First-principles data

At the the study of a defect in HSE06 (with r2SCAN's lattice and size correction) level, Na on Ca's site in CaTiTeO6 (P312) shows a HSE06 donor ionization energy of 3.71 eV, an acceptor transition level of the defect above the valence band maximum (HSE06) of 0.82 eV and a HSE06 depth of the defect's deepest level from the nearer band edge of 0.82 eV.

At the the study of a defect in HSE06 (with r2SCAN+rVV10's lattice and size correction) level, Ru_Mo in MoSeS (molybdenum sulfide selenide) (P3̄m1, trigonal) shows a HSE06 donor ionization energy of 1.05 eV, an acceptor transition level of the defect above the valence band maximum (HSE06) of 1.10 eV and a HSE06 depth of the defect's deepest level from the nearer band edge of 0.26 eV.

At the the study of a defect in HSE06 (with r2SCAN's lattice and size correction) level, Hᵢ in HgBe₇Te₈ (C2, monoclinic) shows a HSE06 donor ionization energy of 1.72 eV, an acceptor transition level of the defect above the valence band maximum (HSE06) of 0.80 eV, a HSE06 depth of the defect's deepest level from the nearer band edge of 0.80 eV and an E_f(H_i⁺, E_F = E_VBM) from HSE06 referenced to H₂(g) of 1.31 eV.

At the the study of a defect in HSE06 (with r2SCAN's lattice and size correction) level, Ti_La in La₂WO₆ (Pmn2₁, orthorhombic) shows a HSE06 donor ionization energy of 2.03 eV and a HSE06 depth of the defect's deepest level from the nearer band edge of 2.03 eV.